DFT-r2SCAN gives Cs2SnI3Cl3 (space group R3m) a volume of the unit cell (hexagonal axes) of 1099 Å³ and a number of formula units Z of 3.
DFT-r2SCAN predicts that Y3Rh2Cu (space group P4/mmm) has a volume of the unit cell (6 atoms) of 121.7 Å³ and a volume per atom of 20.29 Å³.
DFT-r2SCAN gives Hf3Nb5C8 (space group Amm2) a volume of the unit cell (Z = 2) of 372.9 Å³ and a volume per atom of 11.65 Å³.
r²SCAN+rVV10 predicts that AcSbTe (space group P4/nmm) has a volume of the unit cell (6 atoms) of 202.7 Å³.